Computed values

formula  symmetry  case  functional  energy of formation [eV per atom]
Rb4ZnCdGeSn  Cm  50% unlike-species pairs, Cm ordering  PBEsol  -0.1
Y6SiTe3S2  C2/m  -  r2SCAN+rVV10  -1.8
V4Fe  C2/m  -  r2SCAN  0.0
Mg2PdH4  Pnma  without spin polarization  r2SCAN  -0.2